Calculations on cubic Pd2HfIn intermetallic (Fm-3m, No. 225) with LAK yield a cell volume (16 atoms) of 295.0 Å³.